Computed values

compound; method; unit cell volume [Å³]; number of atoms in the cell; volume per atom [Å³]
alpha-aluminium oxyhydroxide; LDA; 113.3; 16; 7.080